Li2RaMnV2O8 [P-3] by DFT-HSE06 => maximum absolute local magnetic moment on Mn (atomic-sphere integration) 4.26 μ_B
Ba2In2O5 [P4/mmm, tetragonal], valence-band holes by HSE06 + spin-orbit coupling => thermopower at 900 K for a doping level of 1e+18 cm⁻³ 696 uV/K, thermopower at 900 K for a doping level of 1e+19 cm⁻³ 498 uV/K, thermopower at 900 K for a doping level of 1e+20 cm⁻³ 300 uV/K, thermopower at 900 K for a doping level of 1e+21 cm⁻³ 115 uV/K
La6ZnGe2S14 [P3, trigonal] by DFT-r2SCAN => ratio of bulk to shear moduli (K/G) 2.08, P-wave velocity V_P 4.78 km/s, shear-wave speed c_s 2.58 km/s, average elastic wave velocity v_m 2.88 km/s, Debye temperature 299 K, amorphous limit of the lattice thermal conductivity 0.67 W/m·K
HfSiO4 [I41/amd], Y on Hf's site next to interstitial H by PBE0 => E_bind ((Y_Hf–H_i)^• from Y_Hf^× + H_i^•, positive if bound) 0.23 eV, E_bind ((Y_Hf–H_i)^× from Y_Hf′ + H_i^•, positive if bound) 0.50 eV, E_bind ((Y_Hf–H_i)′′ from Y_Hf′ + H_i′, positive if bound) -0.26 eV
Rb3Ca2Br7 [I4/mmm, tetragonal] by r2SCAN+rVV10 => m* of holes parallel to the (001) plane 3.7 m0, c-axis hole mass m_h,c 3.2 m0
cubic Sc2O3 [Ia-3, cubic], F–vacancy defect pair (F_O–Va_Sc) by DFT-HSE06 => E_bind (E_F = E_v + E_g/2, positive if bound) 1.37 eV, E_bind (n-type limit, E_F = E_c, positive if bound) 0.64 eV, E_bind (neutral pair from neutral constituents, positive if bound) 4.30 eV
Sr5Sn2As6 [Pbam, orthorhombic], neutral vacant As site (Va_As), Wyckoff site 4h, x = 0.08, y = 0.4, z = 0.5, arsenic-rich growth by r2SCAN+rVV10 => defect formation enthalpy ΔH_f 1.23 eV
Co4Cu3NiP4 [I-42m, tetragonal] by DFT-r2SCAN => DOS within ~0.4 eV of E_F 0.487 states/eV per atom, mixing enthalpy with respect to P4/nmm CoNiP and P4/nmm CoCuP 3.139 meV atom⁻¹